{"formula": "tetragonal Hf2Ni4Sb4Ti", "sg": "I-42m, tetragonal", "case": "hole carriers", "xc": "HSE06+SOC", "maximum PF/τ at 300 K [×10¹⁰ W/(m K² s)]": 14, "maximum PF/τ at 600 K [×10¹⁰ W/(m K² s)]": 38, "maximum PF/τ at 900 K [×10¹⁰ W/(m K² s)]": 61}
{"formula": "Pd3Te2", "sg": "R32", "case": "(10-11) surface, ending in PdTe over Pd", "xc": "r²SCAN", "work function φ [eV]": 4.72}
{"formula": "ScMg2Zn", "sg": "F-43m", "xc": "r²SCAN", "volume per atom [Å³/atom]": 19.6}
{"formula": "monoclinic CMn2Sc2Si2", "sg": "C2/m, monoclinic", "xc": "r²SCAN", "shear modulus [GPa]": 84.9, "Young's modulus [GPa]": 211, "Poisson's ratio (μ)": 0.24, "theoretical density [g/cm3]": 4.51, "bulk modulus (K) [GPa]": 137, "elastic anisotropy (universal index)": 0.50}
{"formula": "orthorhombic Ga2InN3", "sg": "Cmc2_1, orthorhombic", "case": "hole carriers", "xc": "HSE06+SOC", "thermoelectric power (TEP) at 600 K with doping of 1e+18 per cubic centimetre [μV/K]": 704, "thermoelectric power (TEP) at 600 K with doping of 1e+19 per cubic centimetre [μV/K]": 506, "thermoelectric power (TEP) at 600 K with doping of 1e+20 per cubic centimetre [μV/K]": 311, "thermoelectric power (TEP) at 600 K with doping of 1e+21 per cubic centimetre [μV/K]": 135}
{"formula": "Bi2WO6", "sg": "C2/m", "case": "-1% biaxial strain in the (100) plane", "xc": "r²SCAN", "calculated smallest valence-to-conduction band gap at the same k-point [eV]": 2.500}
{"formula": "trigonal Ca4O9Ta2", "sg": "P-3c1, trigonal", "xc": "r²SCAN", "square root of the per-axis mean-square displacement (MSD) of Ca at 298 K [Å]": 0.079, "square root of the per-axis mean-square displacement (MSD) of Ta at 298 K [Å]": 0.063, "square root of the per-axis mean-square displacement (MSD) of O at 298 K [Å]": 0.083}
{"formula": "Ba3TeO6", "sg": "Fm-3m", "xc": "r²SCAN", "∂E_g/∂p [meV/GPa]": 91.8, "calculated band-gap deformation potential dE_g/d ln V [eV]": -9.40, "calculated direct-gap volume deformation potential a_V [eV]": -9.40, "bulk modulus (K) [GPa]": 102}
{"formula": "orthorhombic CuDy2RbS4", "sg": "Cmcm, orthorhombic", "xc": "r²SCAN", "remark": "4f levels left out", "calculated min. direct gap [eV]": 1.31}
{"formula": "cubic CoGa3Sc", "sg": "Pm-3m, cubic", "xc": "r²SCAN", "volume dependence of the magnetic moment, ∂ln m/∂ln V": 5.94, "bulk modulus (K) [GPa]": 109}
{"formula": "tetragonal K2MoNpO6", "sg": "I4/mmm, tetragonal", "xc": "r2SCAN+U", "maximum spin moment within an atomic sphere [Bohr magnetons]": 1.01}
{"formula": "tetragonal Ag2BaTe2", "sg": "I4/mmm, tetragonal", "xc": "r2SCAN+rVV10", "4d-projected electron count per Ag site in the occupied bands": 9.9, "occupied Ag 4d band centre relative to the VBM [eV]": -4.04, "5p-projected electron count per Ba site in the occupied bands": 6.0, "occupied Ba 5p band centre relative to the VBM [eV]": -13.70, "5s-projected electron count per Te site in the occupied bands": 1.8, "occupied Te 5s band centre relative to the VBM [eV]": -10.93}
{"formula": "orthorhombic As2Rb8Se", "sg": "Immm, orthorhombic", "xc": "r2SCAN+rVV10", "4p-projected electron count per Se site in the occupied bands": 5.4, "occupied Se 4p band centre relative to the VBM [eV]": -2.15}
{"formula": "hexagonal Ge2Mg3PdY3", "sg": "P-62m, hexagonal", "xc": "r²SCAN", "electron–phonon coupling constant λ": 0.20, "proportion of the total e-ph coupling strength λ carried by the three lowest-lying branches [%]": 16, "SC transition temperature (Tc) [K]": 0.00, "T_c (anisotropic) [K]": 0.00, "phonon-enhanced Sommerfeld coefficient [mJ/(K² mol of formula units)]": 6.7, "N(E_F) for both spins [per eV per atom]": 0.26}
{"formula": "orthorhombic Cl5Cs2IrO", "sg": "Cmcm, orthorhombic", "case": "at 300 K", "xc": "r2SCAN+rVV10", "median mean free path Λ of thermal energy carriers [nm]": 9.9, "median group velocity v_g of the heat carriers [km s⁻¹]": 1.4, "κ-weighted median phonon relaxation time [ps]": 6.6}
{"formula": "tetragonal AgOY", "sg": "P4/nmm, tetragonal", "xc": "GGA-PBEsol", "wavenumber of the lowest-lying optical phonon at the Brillouin zone centre (negative if imaginary) [1/cm]": 48.30}